r2SCAN+U gives Mn6O5F7 [P1] an energy above hull of 55 meV/atom and a density of 4.42 g/cm³.